Crystal; Space group; System; Method; Remark; Result
Er2O2Se; P-3m1; holes; r²SCAN + spin-orbit coupling; -; "Seebeck coefficient at 300 K (doping 1e+18 per cm³) 485 μV/K; Seebeck coefficient at 300 K (doping 1e+19 per cm³) 290 μV/K; Seebeck coefficient at 300 K (doping 1e+20 per cm³) 124 μV/K; Seebeck coefficient at 300 K (doping 1e+21 per cm³) 36 μV/K"
tetragonal Bi2FO4Y; P4/mmm; p-type carriers; r²SCAN + spin-orbit coupling; -; "Seebeck coefficient at 300 K (doping 1e+18 per cm³) 671 μV/K; Seebeck coefficient at 300 K (doping 1e+19 per cm³) 473 μV/K; Seebeck coefficient at 300 K (doping 1e+20 per cm³) 279 μV/K; Seebeck coefficient at 300 K (doping 1e+21 per cm³) 106 μV/K"
orthorhombic AsMg2N3; Cmc2_1; CB electrons; r²SCAN + spin-orbit coupling; -; "Seebeck coefficient at 300 K (doping 1e+18 per cm³) -336 μV/K; Seebeck coefficient at 300 K (doping 1e+19 per cm³) -154 μV/K; Seebeck coefficient at 300 K (doping 1e+20 per cm³) -43 μV/K"
tetragonal Bi3O2S3; I4/mmm; p-type carriers; HSE06 + spin-orbit coupling; -; "Seebeck coefficient at 300 K (doping 1e+18 per cm³) 542 μV/K; Seebeck coefficient at 300 K (doping 1e+19 per cm³) 355 μV/K; Seebeck coefficient at 300 K (doping 1e+20 per cm³) 181 μV/K; Seebeck coefficient at 300 K (doping 1e+21 per cm³) 79 μV/K"
Sr3CaTe4; Cmmm; holes; r²SCAN + spin-orbit coupling; -; "Seebeck coefficient at 300 K (doping 1e+18 per cm³) 460 μV/K; Seebeck coefficient at 300 K (doping 1e+19 per cm³) 266 μV/K; Seebeck coefficient at 300 K (doping 1e+20 per cm³) 102 μV/K; Seebeck coefficient at 300 K (doping 1e+21 per cm³) 28 μV/K"
rhombohedral thulium aluminum borate (TmAl3(BO3)4); R32; p-type carriers; r²SCAN + spin-orbit coupling; The holes are so heavy that they may hop rather than move in bands, which the calculation assumes; "Seebeck coefficient at 300 K (doping 1e+18 per cm³) 814 μV/K; Seebeck coefficient at 300 K (doping 1e+19 per cm³) 616 μV/K; Seebeck coefficient at 300 K (doping 1e+20 per cm³) 417 μV/K; Seebeck coefficient at 300 K (doping 1e+21 per cm³) 217 μV/K"
monoclinic Au2B2S3Se; C2; CB electrons; r²SCAN + spin-orbit coupling; -; "Seebeck coefficient at 300 K (doping 1e+18 per cm³) -339 μV/K; Seebeck coefficient at 300 K (doping 1e+19 per cm³) -157 μV/K; Seebeck coefficient at 300 K (doping 1e+20 per cm³) -55 μV/K; Seebeck coefficient at 300 K (doping 1e+21 per cm³) -53 μV/K"
rhombohedral B6GaO12PZn3; R3m; p-type carriers; r²SCAN + spin-orbit coupling; -; "Seebeck coefficient at 300 K (doping 1e+18 per cm³) 782 μV/K; Seebeck coefficient at 300 K (doping 1e+19 per cm³) 584 μV/K; Seebeck coefficient at 300 K (doping 1e+20 per cm³) 385 μV/K; Seebeck coefficient at 300 K (doping 1e+21 per cm³) 184 μV/K"
tetragonal barium hydride bromide (BaHBr); P4/nmm; p-type carriers; HSE06 + spin-orbit coupling; -; "Seebeck coefficient at 300 K (doping 1e+18 per cm³) 514 μV/K; Seebeck coefficient at 300 K (doping 1e+19 per cm³) 318 μV/K; Seebeck coefficient at 300 K (doping 1e+20 per cm³) 142 μV/K; Seebeck coefficient at 300 K (doping 1e+21 per cm³) 45 μV/K"
orthorhombic FNbO7Ta2; Cmmm; p-type carriers; r²SCAN + spin-orbit coupling; -; "Seebeck coefficient at 300 K (doping 1e+18 per cm³) 682 μV/K; Seebeck coefficient at 300 K (doping 1e+19 per cm³) 484 μV/K; Seebeck coefficient at 300 K (doping 1e+20 per cm³) 291 μV/K; Seebeck coefficient at 300 K (doping 1e+21 per cm³) 112 μV/K"
orthorhombic strontium lutetium oxide (SrLu2O4); Cmcm; CB electrons; HSE06 + spin-orbit coupling; -; "Seebeck coefficient at 300 K (doping 1e+18 per cm³) -443 μV/K; Seebeck coefficient at 300 K (doping 1e+19 per cm³) -250 μV/K; Seebeck coefficient at 300 K (doping 1e+20 per cm³) -90 μV/K; Seebeck coefficient at 300 K (doping 1e+21 per cm³) -21 μV/K"
LiH2AsO4; Pna21; electrons; r²SCAN + spin-orbit coupling; -; "Seebeck coefficient at 300 K (doping 1e+18 per cm³) -425 μV/K; Seebeck coefficient at 300 K (doping 1e+19 per cm³) -232 μV/K; Seebeck coefficient at 300 K (doping 1e+20 per cm³) -79 μV/K"
cubic Li2MgPb; Fm-3m; CB electrons; r²SCAN + spin-orbit coupling; The undoped crystal's own electrons and holes change the coefficient by 10 μV/K or more up to 10²¹ per cm³ at 300 K, up to 10²¹ at 600 K and up to 10²¹ at 900 K, and the second set's often at heavier doping and lower temperature too. Those values, of which some even have their sign reversed, hang on the overlap, and on giving electrons and holes the same relaxation time. r2SCAN can close a real gap. HSE06 gives these bands no gap; "Seebeck coefficient at 300 K (doping 1e+18 per cm³) 2 μV/K; Seebeck coefficient at 300 K (doping 1e+19 per cm³) 2 μV/K; Seebeck coefficient at 300 K (doping 1e+20 per cm³) 2 μV/K; Seebeck coefficient at 300 K (doping 1e+21 per cm³) 1 μV/K"
KHTeOF4; P21; electrons; HSE06 + spin-orbit coupling; -; "Seebeck coefficient at 300 K (doping 1e+18 per cm³) -559 μV/K; Seebeck coefficient at 300 K (doping 1e+19 per cm³) -362 μV/K; Seebeck coefficient at 300 K (doping 1e+20 per cm³) -176 μV/K; Seebeck coefficient at 300 K (doping 1e+21 per cm³) -56 μV/K"
orthorhombic AuO3Y; Pbcm; CB electrons; r²SCAN + spin-orbit coupling; -; "Seebeck coefficient at 300 K (doping 1e+18 per cm³) -735 μV/K; Seebeck coefficient at 300 K (doping 1e+19 per cm³) -536 μV/K; Seebeck coefficient at 300 K (doping 1e+20 per cm³) -338 μV/K; Seebeck coefficient at 300 K (doping 1e+21 per cm³) -142 μV/K"
monoclinic barium trimolybdate (BaMo3O10); P2_1/c; p-type carriers; r²SCAN + spin-orbit coupling; The holes are so heavy that they may hop rather than move in bands, which the calculation assumes; "Seebeck coefficient at 300 K (doping 1e+18 per cm³) 743 μV/K; Seebeck coefficient at 300 K (doping 1e+19 per cm³) 545 μV/K; Seebeck coefficient at 300 K (doping 1e+20 per cm³) 347 μV/K; Seebeck coefficient at 300 K (doping 1e+21 per cm³) 152 μV/K"
trigonal As2CaMg2; P-3m1; CB electrons; r²SCAN + spin-orbit coupling; -; "Seebeck coefficient at 300 K (doping 1e+18 per cm³) -556 μV/K; Seebeck coefficient at 300 K (doping 1e+19 per cm³) -358 μV/K; Seebeck coefficient at 300 K (doping 1e+20 per cm³) -172 μV/K; Seebeck coefficient at 300 K (doping 1e+21 per cm³) -42 μV/K"
orthorhombic GeKNO; Pca2_1; CB electrons; HSE06 + spin-orbit coupling; -; "Seebeck coefficient at 300 K (doping 1e+18 per cm³) -365 μV/K; Seebeck coefficient at 300 K (doping 1e+19 per cm³) -178 μV/K; Seebeck coefficient at 300 K (doping 1e+20 per cm³) -52 μV/K"
RbNa2BO3; Pmmn; holes; r²SCAN + spin-orbit coupling; -; "Seebeck coefficient at 300 K (doping 1e+18 per cm³) 653 μV/K; Seebeck coefficient at 300 K (doping 1e+19 per cm³) 456 μV/K; Seebeck coefficient at 300 K (doping 1e+20 per cm³) 263 μV/K; Seebeck coefficient at 300 K (doping 1e+21 per cm³) 106 μV/K"
ZrSn2Se4; Pbam; electrons; r²SCAN + spin-orbit coupling; The undoped crystal's own electrons and holes change the coefficient by 10 μV/K or more up to 10¹⁸ per cm³ at 600 K and up to 10¹⁹ at 900 K, and the second set's often at heavier doping and lower temperature too. Those values hang on the gap, and on giving electrons and holes the same relaxation time. r2SCAN usually makes a gap too narrow. HSE06 gives these bands a gap of 0.99 eV; "Seebeck coefficient at 300 K (doping 1e+18 per cm³) -608 μV/K; Seebeck coefficient at 300 K (doping 1e+19 per cm³) -410 μV/K; Seebeck coefficient at 300 K (doping 1e+20 per cm³) -218 μV/K; Seebeck coefficient at 300 K (doping 1e+21 per cm³) -36 μV/K"
orthorhombic Ba3Li4Sb4; Immm; CB electrons; HSE06 + spin-orbit coupling; -; "Seebeck coefficient at 300 K (doping 1e+18 per cm³) -22 μV/K; Seebeck coefficient at 300 K (doping 1e+19 per cm³) -88 μV/K; Seebeck coefficient at 300 K (doping 1e+20 per cm³) -97 μV/K"
Sr2Bi; I4/mmm; electrons; HSE06 + spin-orbit coupling; -; "Seebeck coefficient at 300 K (doping 1e+18 per cm³) 4 μV/K; Seebeck coefficient at 300 K (doping 1e+19 per cm³) 1 μV/K; Seebeck coefficient at 300 K (doping 1e+20 per cm³) -29 μV/K; Seebeck coefficient at 300 K (doping 1e+21 per cm³) -25 μV/K"
orthorhombic Cu2GeS2Se2Zn; Pmn2_1; p-type carriers; HSE06 + spin-orbit coupling; -; "Seebeck coefficient at 300 K (doping 1e+18 per cm³) 452 μV/K; Seebeck coefficient at 300 K (doping 1e+19 per cm³) 260 μV/K; Seebeck coefficient at 300 K (doping 1e+20 per cm³) 105 μV/K; Seebeck coefficient at 300 K (doping 1e+21 per cm³) 51 μV/K"
rhombohedral Ca3SiO5; R3m; holes; r²SCAN + spin-orbit coupling; -; "Seebeck coefficient at 300 K (doping 1e+18 per cm³) 673 μV/K; Seebeck coefficient at 300 K (doping 1e+19 per cm³) 475 μV/K; Seebeck coefficient at 300 K (doping 1e+20 per cm³) 281 μV/K; Seebeck coefficient at 300 K (doping 1e+21 per cm³) 104 μV/K"